We ran the study of a defect in HSE06 (with r2SCAN's lattice and size correction) on the hydrogen interstitial in tetragonal ordered Mg₀.₅Zn₀.₅Te (I4̄2d) and found that its HSE06 donor ionization energy is 1.41 eV, its defect acceptor charge transition level (CTL) relative to EV from the HSE06 hybrid functional is 1.32 eV, its ionisation energy of the defect's deepest level with respect to the nearer band edge (HSE06) is 1.32 eV and its H⁺ interstitial formation energy at the valence band edge with respect to gas-phase H₂ (HSE06 hybrid functional) is 0.79 eV. When an oxygen vacancy in monoclinic Mg₂Cd₃ZnO₆ (C2/m) is calculated with the study of a defect in HSE06 (with r2SCAN's lattice and size correction), the HSE06 donor ionization energy is 0.38 eV and the HSE06-calculated depth of the deepest anion vacancy defect level, measured from the nearer of the VBM and CBM is 0.50 eV.